formula & symmetry & functional & result \\
\hline
In4GaAlSb6 & Pm, monoclinic & r2SCAN meta-GGA & cell volume V 397.4 Å³; number of atoms in the cell 12 \\
CoW3(PO4)6 & R3 & r²SCAN+U & cell volume (hexagonal axes, 102 atoms) 1396 Å³ \\
CdSnAsP & Cc, monoclinic & DFT (PBEsol) & volume of the conventional unit cell 423.2 Å³; number of atoms in the cell 16 \\
BaPb(OH)6 & P3, trigonal & r2SCAN meta-GGA & unit-cell volume (Z = 1) 161.1 Å³; volume per atom 11.51 Å³ \\
Hf2CrPd & Fm-3m, cubic & vdW-DF-cx & unit cell volume 265.9 Å³; number of formula units Z 4 \\
LaCrRh6 & P4/mmm, tetragonal & DFT (PBEsol) & cell volume V (8 atoms) 119.4 Å³ \\
CaScO2 & R-3m, rhombohedral & r2SCAN meta-GGA & conventional cell volume (hexagonal axes, Z = 3) 145.6 Å³ \\
Li2B24C & P-4n2, tetragonal & r2SCAN meta-GGA & volume of the unit cell (54 atoms) 391.5 Å³ \\